Compound & Space group & Functional & Result \\
\hline
Cs3KZn2H8 & P-3m1 & r²SCAN shifted to the HSE06 gap & RI (long-wavelength limit) 1.72; electronic contribution to the dielectric constant 2.96; n(589 nm) 1.76; long-wavelength birefringence 0.005; birefringence value (Δn) at λ = 589 nm 0.005; Abbe no. 24 \\
Ag3SF & R3 & r²SCAN shifted to the HSE06 gap & RI (long-wavelength limit) 2.43; electronic contribution to the dielectric constant 5.92; n(589 nm) 2.67; long-wavelength birefringence 0.025; birefringence value (Δn) at λ = 589 nm 0.128; energy at which direct absorption first reaches 1 per micrometre 1.68 eV \\
Rb3Ba2PaS6 & C2/m & r²SCAN+rVV10 shifted to the HSE06 gap & RI (long-wavelength limit) 2.04; electronic contribution to the dielectric constant 4.17; n(589 nm) 2.13; long-wavelength birefringence 0.060; birefringence value (Δn) at λ = 589 nm 0.073; Abbe no. 15 \\
Na2MnPa2Se6 & C2/m & r²SCAN+rVV10 shifted to the HSE06 gap & RI (long-wavelength limit) 2.38; electronic contribution to the dielectric constant 5.66; n(589 nm) 2.44; long-wavelength birefringence 0.239; energy at which direct absorption first reaches 1 per micrometre 1.95 eV \\
Li2Pb3Br8 & C2/m & r²SCAN shifted to the HSE06 gap+SOC & RI (long-wavelength limit) 2.10; electronic contribution to the dielectric constant 4.41; n(589 nm) 2.21; long-wavelength birefringence 0.043; birefringence value (Δn) at λ = 589 nm 0.052; Abbe no. 12 \\
Hf7SiO16 & P-1 & r²SCAN shifted to the HSE06 gap & RI (long-wavelength limit) 2.03; electronic contribution to the dielectric constant 4.13; n(589 nm) 2.06; long-wavelength birefringence 0.061; birefringence value (Δn) at λ = 589 nm 0.066; Abbe no. 51 \\
GaNb2F11 & Ibam & r²SCAN shifted to the HSE06 gap & RI (long-wavelength limit) 1.63; electronic contribution to the dielectric constant 2.67; n(589 nm) 1.67; long-wavelength birefringence 0.064; birefringence value (Δn) at λ = 589 nm 0.077; Abbe no. 23 \\
BaSbAsO6 & P312 & r²SCAN shifted to the HSE06 gap & RI (long-wavelength limit) 1.80; electronic contribution to the dielectric constant 3.23; n(589 nm) 1.82; long-wavelength birefringence 0.029; birefringence value (Δn) at λ = 589 nm 0.032; Abbe no. 48 \\